Calculated properties

compound & symmetry & functional & remark & result \\
\hline
orthorhombic Cr$_3$BeN & Cmcm & r2SCAN meta-GGA & - & volume of the conventional unit cell 204.0 Å³; number of atoms in the cell 20 \\
hexagonal VSe & P6$_3$/mmc & HSE06 hybrid DFT & not the ground state & volume of the unit cell (4 atoms) 77.70 Å³; volume per atom 19.42 Å³ \\
tetragonal CaSrTi$_2$O$_6$ & P4mm & DFT (PBEsol) & - & cell volume V (10 atoms) 116.7 Å³ \\
monoclinic SrTbF$_5$ & C2/c & r2SCAN meta-GGA & - & unit-cell volume (28 atoms) 383.0 Å³ \\
monoclinic ZrSnPtTe$_6$ & Cm & DFT (PBEsol) & - & conventional cell volume 509.5 Å³; number of atoms in the cell 18; volume per atom 28.31 Å³ \\
cubic Fr$_3$CsAt$_4$ & Im$\bar{3}$m & HSE06 hybrid DFT & - & unit cell volume (16 atoms) 879.3 Å³ \\
orthorhombic Rb$_2$NaAg$_2$O$_4$ & Cmcm & r2SCAN meta-GGA & - & unit cell volume (Z = 4) 711.4 Å³; volume per atom 19.76 Å³ \\
monoclinic TaCu$_5$ & C2/m & DFT (PBEsol) & - & cell volume (12 atoms) 150.0 Å³ \\
rhombohedral Hf$_3$Al$_5$B & R32 & PET-OMat-S (machine-learned potential) & - & conventional cell volume (hexagonal axes, Z = 3) 445.5 Å³ \\
orthorhombic BaMg$_2$S$_3$ & Immm & PET-OMAD-S (machine-learned potential) & - & unit cell volume (12 atoms) 271.2 Å³; volume per atom 22.60 Å³ \\
Co4Si3Ge5 & P-43m & SG4 & - & volume of the conventional unit cell 164.5 Å³; number of formula units Z 1 \\
MgZnO2 & R3m & DFT (PBEsol) & - & unit cell volume (hexagonal axes) 142.3 Å³; number of formula units Z 3 \\
monoclinic AgAl$_7$ & C2/m & DFT (PBEsol) & - & cell volume 259.9 Å³; number of formula units Z 2 \\
pyrite-type IrSe$_2$ & - & PET-OMAD-S (machine-learned potential) & - & conventional cell volume 216.3 Å³; number of formula units Z 4 \\
orthorhombic ThRu & Pnma & r2SCAN meta-GGA & - & cell volume 179.0 Å³; number of atoms in the cell 8 \\
cubic La$_4$P$_3$ & I$\bar{4}$3d & r2SCAN+rVV10 & - & unit cell volume (28 atoms) 724.6 Å³ \\
NaCl-type InAs & - & optB88-vdW & - & conventional cell volume (Z = 4) 191.5 Å³ \\
cubic K & Fm$\bar{3}$m & r2SCAN+D4 & - & unit cell volume (4 atoms) 303.0 Å³; volume per atom 75.74 Å³ \\
rhombohedral CdP$_2$SnS$_6$ & R3 & rev-vdW-DF2 & - & unit cell volume (hexagonal axes, 30 atoms) 691.9 Å³ \\
monoclinic Mg$_3$Se$_2$Te & Cm & SevenNet-0 (machine-learned potential) & - & unit cell volume 350.7 Å³; number of formula units Z 2; volume per atom 29.22 Å³ \\
rhombohedral InGa$_5$AlSb$_7$ & R3m & DFT (PBEsol) & - & cell volume (hexagonal axes) 1239 Å³; number of formula units Z 3; volume per atom 29.49 Å³ \\
La2AuP2O & C2/m & r2SCAN+rVV10 & - & unit cell volume (24 atoms) 501.6 Å³ \\
B1 RbF & - & SevenNet-0 (machine-learned potential) & - & cell volume (8 atoms) 187.8 Å³ \\
monoclinic Sr$_4$Sb$_2$O$_9$ & P2$_1$/c & r2SCAN meta-GGA & - & unit cell volume (Z = 4) 861.0 Å³ \\
Cu2NBr & C2 & PBE+D3 & - & volume of the conventional unit cell (8 atoms) 140.8 Å³ \\
orthorhombic Na$_2$TiO$_3$ & Imm2 & r2SCAN meta-GGA & - & unit cell volume 139.2 Å³; number of atoms in the cell 12 \\
monoclinic IrBiP & P2$_1$/c & r2SCAN meta-GGA & - & cell volume 238.7 Å³; number of formula units Z 4 \\
tetragonal LiTi$_2$Ni$_3$Sb$_3$ & I$\bar{4}$m2 & DFT (PBE) & - & unit cell volume (18 atoms) 315.0 Å³; volume per atom 17.50 Å³ \\
cubic InAlO$_3$ & Pm$\bar{3}$m & r2SCAN meta-GGA & - & cell volume 49.27 Å³; number of atoms in the cell 5 \\
tetragonal Ag$_2$HgGeTe$_4$ & I$\bar{4}$ & r2SCAN+rVV10 & - & unit cell volume (16 atoms) 506.9 Å³; volume per atom 31.68 Å³ \\
rhombohedral ZrMo$_4$ & R$\bar{3}$m & PET-OMat-S (machine-learned potential) & - & cell volume (hexagonal axes) 251.3 Å³; number of formula units Z 3 \\
Hf7Ti3O20 & P-1 & HSE06 hybrid DFT & - & unit cell volume 668.4 Å³; number of formula units Z 2 \\